DFT results

Task: estimate the DFT-r2SCAN result for AuSi2 (I4/mmm, #139).
Answer: cell volume V 103.0 Å³ and number of atoms in the cell 6